| compound | symmetry | method | remark | result |
|---|---|---|---|---|
| Cu2Ag3Zr3 | P-62m | HSE06 hybrid DFT | - | volume of the conventional unit cell (Z = 1) 147.2 Å³ |
| SiSn | P63mc | GFN1-xTB (tight binding) | - | volume of the conventional unit cell 330.4 Å³; number of formula units Z 6 |
| CaGa2 | P63/mmc | DFT (PBEsol) | - | volume of the conventional unit cell 122.5 Å³; number of atoms in the cell 6 |
| Sn2SeTe | Pmm2 | optB86b-vdW | - | volume of the conventional unit cell (4 atoms) 119.9 Å³ |
| Co2Fe3 | R-3m | r2SCAN meta-GGA | - | volume of the conventional unit cell (hexagonal axes) 171.6 Å³; number of atoms in the cell 15; volume per atom 11.44 Å³ |
| Ru4PrB4 | P42/n | DFT-LDA | - | volume of the conventional unit cell 218.7 Å³; number of atoms in the cell 18 |
| FeLu2O4 | I4/mmm | rMS-RPBEl | doubtful: the cells may be in different spin or electronic states, so their differences needn't come from the stated change | volume of the conventional unit cell 163.4 Å³; number of formula units Z 2 |
| Zr2MoC3 | P3m1 | r2SCAN meta-GGA | - | volume of the conventional unit cell 90.60 Å³; number of atoms in the cell 6 |
| NdSr3Ge4O12 | Ia-3 | r²SCAN+rVV10 | - | volume of the conventional unit cell (Z = 8) 2197 Å³ |
| BaAuAs | Cmcm | r2SCAN meta-GGA | - | volume of the conventional unit cell 330.2 Å³; number of formula units Z 4 |
| Cr2GeO5 | P-3m1 | r²SCAN+U | - | volume of the conventional unit cell 87.28 Å³; number of formula units Z 1; volume per atom 10.91 Å³ |
| rhombohedral Bi | R-3m | MACE-MPA-0 (machine-learned potential) | - | volume of the conventional unit cell (hexagonal axes, 6 atoms) 221.8 Å³ |